Computed values

* EuPt4Hg (F-43m): r²SCAN V/N 18.5 Å³ per atom
* monoclinic CuNb2O6: r²SCAN highest phonon frequency ω_max 883 1/cm, frequency of the uppermost LO branch as q → 0 883 1/cm, phonon band centre 373 1/cm, Debye temperature from the mean lattice vibrational frequency 715 K, largest gap in the vibrational density of states (VDOS) 0 1/cm, phonon zero-point energy EZP 69.3 meV per atom
* SrGeS2 (Pm): r²SCAN electron DOS effective mass 0.90 m_e, effective conduction band density of states (300 K) 2.2e+19 per cm³, spacing of the two lowest CBs 1.51 eV, effective mass of a hole (m*h) 0.59 m_e, hole density-of-states effective mass 0.83 m_e, effective density of states in the valence band at room temperature 1.9e+19 per cm³
* C8H6N2 (P2_12_12_1): r2SCAN+rVV10 dNN(C–H) 1.08 Å, dNN(C–N) 1.31 Å
* CaSiP2 (P4_12_12): r²SCAN ratio of bulk modulus to shear modulus 1.71, longitudinal acoustic velocity 6.71 km s⁻¹, transverse sound velocity 3.84 km s⁻¹, average acoustic velocity 4.27 km s⁻¹, Debye temperature 460 K, minimal lattice thermal conductivity (k_min) 1.0 W/m·K
* Y3ScS6 (R-3): r²SCAN mean Bader charge on yttrium atoms 2.06 e, mean Bader charge on scandium atoms 1.90 e, mean Bader charge on sulfur atoms -1.35 e
* CoIrNi4Zn2C2 (I4/mmm): HSE c33 551.3 GPa, c44 79.62 GPa, Poisson's ratio (Voigt–Reuss–Hill average) 0.321, longitudinal wave velocity of the polycrystalline aggregate 5.993 km s⁻¹, transverse elastic wave velocity in the polycrystal 3.078 km s⁻¹, Debye temperature derived from elastic moduli 464.1 K
* Sr2Zn3Al (Cm): r²SCAN Al-site Vzz 0.88 ×10²¹ V/m², electric field gradient asymmetry η at the aluminum nucleus 0.18, abs(CQ) for Al 3.14 MHz, highest NQR transition frequency for Al 0.935 MHz
* B7P4Sb3 (R3m): GGA-PBEsol (remark: without LO-TO splitting) top zone-centre optical mode 784 1/cm
* Sr4Sc4In3Ga (I4mm), +2% uniaxial strain along [110]: HISS V/N 32.1 Å³ per atom
* NaLaSe2 (R-3m): r2SCAN+rVV10 theoretical electronic band gap 2.44 eV
* NaPd3Sn2 (P6mm): r²SCAN electronic density of states N(EF) with SO coupling 0.51 per eV per atom
* La4Si2O7Se3 (I4_1/amd), Zr_La defect, Wyck. 16h, x/a = 0, y/b = 0.01, z/c = 0.33, allowed chemical potentials that minimize the defect's E_f: r2SCAN with HSE06 band edges defect formation energy with EF halfway between the VBM and CBM 1.72 eV
* Ca2ZrSe4 (Pbam): HSE theoretical smallest direct gap 1.56 eV, theoretical band gap with SOC 1.49 eV
* MgCo6As3P (Amm2): r²SCAN Mg-site Vzz 0.60 ×10²¹ V/m², electric field gradient asymmetry η at the magnesium nucleus 0.05, abs(CQ) for Mg 2.89 MHz, highest NQR transition frequency for Mg 0.867 MHz, P-site Vzz -3.49 ×10²¹ V/m², electric field gradient asymmetry η at the phosphorus nucleus 0.67
* glassy Al2O3, Ag_i defect, average over sites: HSE (remark: this method failed its lab check; a learned potential made the glass) E(+1/−1) - E_VBM 4.28 eV, E_CBM - E(+1/−1) 1.19 eV